Computed values

With DFT (r2SCAN), we obtain for intermetallic BaPdPt₂ in C2/m, no. 12 a net moment of 0.00 μB per formula unit.
With DFT (r2SCAN), we obtain for Zr₃₂GeTe₃₁ in Cm, no. 8 a total spin moment per formula unit of 0.00 μB.
Calculations on intermetallic Ti₅Fe₄Hg₂ in I4/mmm, no. 139 with DFT (r2SCAN) (remark: the magnetic order is undecided) yield a total spin moment of 0.00 μB per formula unit.
With DFT (PBEsol), we obtain for TaNb₂Cr₂N₅ (tantalum niobium chromium nitride) in Imm2, no. 44 (remark: another spin order may be lower) a magnetic moment of 4.62 μB/formula unit.
With DFT (r2SCAN), we obtain for intermetallic MnNi₂ in Fd-3m, no. 227 (remark: not the ground state) a total magnetic moment per formula unit of 5.22 μB.
Calculations on CsPbLuF₆ (cesium lead lutetium fluoride) in I4mm, no. 107 with DFT (PBE) yield a net magnetic moment per formula unit of 0.00 μB.
With DFT (r2SCAN), we obtain for MgZr₂N₃ (magnesium zirconium nitride) in I4/mmm, no. 139 a magnetic moment of 0.00 μB per formula unit.
With DFT (PBE), we obtain for Hf(TeO₃)₂ in P2₁/c, no. 14 a net magnetic moment per formula unit of 0.00 μB.
Calculations on FeSnSe₂O₆ in P1, no. 1 with r2SCAN+U+rVV10 yield a magnetic moment of 0.00 μB per formula unit.
With DFT (r2SCAN), we obtain for Mg₂GaAsN₄ in Pmn2₁, no. 31 a total magnetic moment per formula unit of 0.00 μB.
With DFT (PBE), we obtain for L21 ScPd₂In a magnetic moment per formula unit of 0.00 μB.
Calculations on cubic Laves phase LaRh₂ with MS2 yield a total spin moment of 0.00 μB per formula unit.
Calculations on GdAuOS in Cmme, no. 67 with mBEEF (remark: another spin order may be lower) yield a magnetic moment per formula unit of 7.0 μB.
Calculations on Tl₂CuI₂F₂ in P-1, no. 2 with r2SCAN+U+rVV10 yield a magnetic moment of 0.00 μB per formula unit.
Calculations on V₆Co₇Ge₁₆ (vanadium cobalt germanide) in Fm-3m, no. 225 with DFT (PBE) (remark: another spin order may be lower) yield a magnetic moment per formula unit of 7.60 μB.
Calculations on RbCuF₃ (rubidium copper fluoride) in I4/mcm, no. 140 with r2SCAN+rVV10 yield a total magnetic moment per formula unit of 0.00 μB.
With PBEsol+SOC, we obtain for Mn2GeAl in P4/mmm (remark: other calculations of this phase find no net moment) a net magnetic moment of 2.54 μB per formula unit.
With DFT (r2SCAN), we obtain for Nb₄CoSi (niobium cobalt silicide) in P4/mcc, no. 124 a magnetic moment of 0.00 μB/formula unit.
With DFT (r2SCAN), we obtain for KErS₂ (potassium erbium sulfide) in R-3m, no. 166 (remark: 4f moments left out) a net moment of 0.00 μB/formula unit.
With r2SCAN+rVV10, we obtain for HgInZrI₆ (mercury indium zirconium iodide) in P312, no. 149 a net magnetic moment per formula unit of 0.00 μB.
With DFT (r2SCAN), we obtain for PdGaGe (palladium gallium germanide) in F-43m, no. 216 a total magnetic moment of 0.00 μB/formula unit.
With DFT (r2SCAN), we obtain for intermetallic Fe₂IrAl in P4/mmm, no. 123 (remark: another spin order may be lower) a total magnetic moment of 4.79 μB/formula unit.
Calculations on NbTeS₄ in Cmc2₁, no. 36 with vdW-DF3-opt2 yield a total magnetic moment per formula unit of 0.00 μB.
With HSE06+D3, we obtain for Sr₂CuO₂Cl₂ in I4/mmm, no. 139 (remark: in its own antiferromagnetic order) a total magnetic moment of 0.00 μB per formula unit.
With DFT (r2SCAN), we obtain for intermetallic La₂Ni₆Cu₁₁ in R-3m, no. 166 a net moment of 0.64 μB per formula unit.
With r2SCAN+U, we obtain for NaLaCo₂O₅ (sodium lanthanum cobalt oxide) in Pnma, no. 62 a net moment per formula unit of 0.00 μB.
Calculations on Ba₂SeO₅ in Pnma, no. 62 with hybrid DFT (HSE06) yield a net moment per formula unit of 0.00 μB.
Calculations on CaCuTeI in P3m1 with HSE06+D3 yield a magnetic moment of 0.00 μB per formula unit.
Calculations on Cs₃Rb₃Sc₂Cl₁₂ (cesium rubidium scandium chloride) in Ia-3d, no. 230 with r2SCAN+rVV10 yield a net moment of 0.00 μB per formula unit.
With DFT (r2SCAN), we obtain for LiNbS₂ (lithium niobium sulfide) in R3m, no. 160 a total spin moment per formula unit of 0.00 μB.
With r2SCAN+U, we obtain for CuNi₉O₁₀ (copper nickel oxide) in P-1, no. 2 (remark: the magnetic order is undecided) a net moment of 1.0 μB per formula unit.
With r2SCAN+U, we obtain for Ra₂CoNbO₆ (radium cobalt niobium oxide) in I4/mmm, no. 139 a magnetic moment of 0.00 μB per formula unit.